DFT results

triclinic Cu29Se16 (space group P1) | PET-MAD corrected by r2SCAN, by classical dynamics (remark: from a line fitted to a curved Arrhenius plot) | activation energy of Cu's diffusion in the perfect crystal, in dynamics under a potential corrected by DFT 0.25 eV